First-principles data

TeN2 (space group Fd-3m) | LDA | lowest zone-centre optic mode frequency (negative when imaginary) -237.6 cm⁻¹
Ga2In3As2Sb3 (space group C2) | PET-MAD-S 1.6 (machine-learned potential) | lowest zone-centre optic mode frequency (negative when imaginary) 59.01 cm⁻¹
InSbO2 (space group P6_3/mmc) | SevenNet-0 (machine-learned potential) | lowest zone-centre optic mode frequency (negative when imaginary) -101.2 cm⁻¹
FeSbAs (space group Pmn2_1) | GGA-PBEsol | lowest zone-centre optic mode frequency (negative when imaginary) 95.04 cm⁻¹
NiSbSe (space group Pmn2_1) | PET-OMat-S (machine-learned potential) | lowest zone-centre optic mode frequency (negative when imaginary) 82.36 cm⁻¹
PdSrSb (space group P-6m2) | GGA-PBEsol | lowest zone-centre optic mode frequency (negative when imaginary) 89.15 cm⁻¹ | basal-plane resistivity due to electron-phonon scattering at room temperature 16.99 μΩ cm | phonon-induced electrical resistivity in the c direction at room temperature 78.94 μΩ cm | λ 0.464 | mean free path of electrons at room temperature 7.146 nm
MgLuCu3Ag (space group R3m), on the lattice of MgScCu3Ag | PET-OMAD-S (machine-learned potential) | lowest zone-centre optic mode frequency (negative when imaginary) 85.33 cm⁻¹
Sn2Au2Ba (space group P2_1/m) | PET-OMat-S (machine-learned potential) | lowest zone-centre optic mode frequency (negative when imaginary) 23.94 cm⁻¹
ZnMgBa6S8 (space group R32) | MACE-MPA-0 (machine-learned potential) | lowest zone-centre optic mode frequency (negative when imaginary) 44.54 cm⁻¹
TiNb2CN2 (space group I4/mmm) | MACE-MPA-0 (machine-learned potential) | lowest zone-centre optic mode frequency (negative when imaginary) 77.18 cm⁻¹
Zn4HgSe2Te3 (space group R3m) | PET-MAD-S 1.6+D3(BJ) (machine-learned potential) | lowest zone-centre optic mode frequency (negative when imaginary) 23.67 cm⁻¹
zinc-blende SiGe (space group F-43m), +2.25% uniaxial strain along [110], other dimensions held | HSE | lowest zone-centre optic mode frequency (negative when imaginary) 408.8 cm⁻¹
WMoS4 (space group R3m) | vdW-DF-C09 | lowest zone-centre optic mode frequency (negative when imaginary) 38.62 cm⁻¹
VCsCl6 (space group C2/m) | GGA-PBEsol | lowest zone-centre optic mode frequency (negative when imaginary) 31.42 cm⁻¹
Zn2Fe2La4BC (space group I4/mmm) | r²SCAN (remark: doubtful) | lowest zone-centre optic mode frequency (negative when imaginary) -28.10 cm⁻¹
AlB2-type Ga2Ba | SevenNet-0 (machine-learned potential) | lowest zone-centre optic mode frequency (negative when imaginary) 51.42 cm⁻¹